Simulation summary

r2SCANh run on HgAs2S4 [C2], species: O2, start: crystal finished: gravimetric O2 uptake in the first step = 10.0 %